formula; space group; case; lab value; functional; remark; result
Li2MgZnAs2; P-4m2; -; -; PET-OMAD-S (machine-learned potential); -; "VRH shear modulus G 37.21 GPa; VRH Young's modulus 90.37 GPa; frequency of the highest optical mode at Γ in the computed cell 400.8 cm-1; enthalpy of mixing ΔH_mix from the F-43m end members LiZnAs and LiMgAs 15.27 meV atom⁻¹; polycrystalline Poisson's ratio ν (Hill average) 0.214; longitudinal wave velocity of the polycrystalline aggregate 5.150 km/s"
CaAg₂S₂; P-3m1; -; -; r2SCAN; -; "ρ_calc 5.13 g cm⁻³; energy relative to competing phases 22 meV atom⁻¹"
3C-carborundum; -; under uniaxial strain of +2.4% in the [001] direction, other dimensions fixed; -; MACE-MPA-0 (machine-learned potential); -; minimum optical phonon frequency ω_min at the Γ point (imaginary modes negative) 724.1 cm-1
V3FeB2; Pmm2; -; -; r2SCAN; -; "maximum magnetic moment on an individual atom 2.51 μB; net magnetization 0.19 T; absolute spin polarisation at the Fermi level 25 %"
Li₉Pb₇; P4/mmm; wavelength: 633, thickness: 10; -; r2SCAN, from the optical spectrum; -; Drude plasma frequency 7.09 eV
Sr₂NdTaO₆; P2₁/c; -; -; r2SCAN; 4f levels left out; computed band gap Eg 4.25 eV
LaCoO3; C2/c; -; LaCoO3 (R-3c): density = 7280 kg/m³, or 7.28 g/cm³ (298 K, from lattice constants); r2SCAN+U; -; ρ_calc 7.12 g cm⁻³
YRu₂B₂; I4/mmm; -; -; r2SCAN; -; "ρ_calc 7.05 g cm⁻³; energy relative to competing phases 63 meV atom⁻¹; cohesive energy 6.37 eV per atom; density of states at the Fermi level 0.37 per eV per atom"